DFT results

- TiTaAl [#194]: r²SCAN DOS(EF) (with SOC) 0.33 per eV per atom, E_coh with spin-orbit coupling 5.60 eV/atom
- EuIr2B2 [#70]: r²SCAN DOS(EF) (with SOC) 0.61 per eV per atom
- BaNiAu11 [#12]: r²SCAN DOS(EF) (with SOC) 0.32 per eV per atom
- AgAu2Zn4 [#11]: r²SCAN DOS(EF) (with SOC) 0.22 per eV per atom
- MnTe2 [Pnnm]: r²SCAN DOS(EF) (with SOC) 0.14 per eV per atom
- Cu3Al4PaO12 [Im-3]: r²SCAN DOS(EF) (with SOC) 0.64 per eV per atom
- W2RhB2 [#71]: r²SCAN DOS(EF) (with SOC) 0.35 per eV per atom, E_coh with spin-orbit coupling 6.91 eV/atom
- Hf5Co2Bi2 [#64]: r²SCAN DOS(EF) (with SOC) 0.66 per eV per atom
- Ba3Au2Ga2 [#71]: r²SCAN DOS(EF) (with SOC) 0.57 per eV per atom
- Ba2Sb [Cmcm]: r2SCAN+rVV10 DOS(EF) (with SOC) 0.28 per eV per atom
- V3Ni4Pt4 [#71]: r²SCAN DOS(EF) (with SOC) 0.98 per eV per atom, E_coh with spin-orbit coupling 5.19 eV/atom
- Ni8Rh6Pt [#2]: r²SCAN DOS(EF) (with SOC) 1.04 per eV per atom, E_coh with spin-orbit coupling 4.88 eV/atom
- Au3Cd [Pm-3m]: r²SCAN DOS(EF) (with SOC) 0.30 per eV per atom
- Cu2Au6Ge [#12]: r²SCAN DOS(EF) (with SOC) 0.31 per eV per atom
- Y3IrSn3 [#12]: r²SCAN DOS(EF) (with SOC) 0.62 per eV per atom
- MgPd4Au [#65]: r²SCAN DOS(EF) (with SOC) 0.59 per eV per atom
- Pd9PtBi2 [#123]: r²SCAN DOS(EF) (with SOC) 0.66 per eV per atom
- Gd2MgTl [#225]: r²SCAN DOS(EF) (with SOC) 0.17 per eV per atom
- Ti4AuIn3 [#123]: r²SCAN DOS(EF) (with SOC) 0.57 per eV per atom
- Ba2Sb2Te [#139]: r2SCAN+rVV10 DOS(EF) (with SOC) 0.18 per eV per atom
- Mn5Ir [#12]: r²SCAN DOS(EF) (with SOC) 0.60 per eV per atom, E_coh with spin-orbit coupling 3.98 eV/atom
- Pd3AuTe6 [#146]: r2SCAN+rVV10 DOS(EF) (with SOC) 0.51 per eV per atom
- Sc5Ni4Au [#123]: r²SCAN DOS(EF) (with SOC) 0.73 per eV per atom
- RuPdPt2 [#123]: r²SCAN DOS(EF) (with SOC) 1.15 per eV per atom
- Ce3AmO8 [R-3m]: r²SCAN DOS(EF) (with SOC) 0.19 per eV per atom
- SrAuBi2 [#63]: r2SCAN+rVV10 DOS(EF) (with SOC) 0.35 per eV per atom
- U2Np3TaN6 [#12]: r²SCAN DOS(EF) (with SOC) 0.76 per eV per atom
- Cu2AgAu4 [#55]: r²SCAN DOS(EF) (with SOC) 0.31 per eV per atom
- ScCoPtSn [#216]: r²SCAN DOS(EF) (with SOC) 0.23 per eV per atom
- ordered Ta1.5Nb0.5Mo [#123]: r²SCAN DOS(EF) (with SOC) 0.93 per eV per atom
- CrPdPt3 [#12]: r²SCAN DOS(EF) (with SOC) 0.94 per eV per atom
- ScAgAuZn [#216]: r²SCAN DOS(EF) (with SOC) 0.49 per eV per atom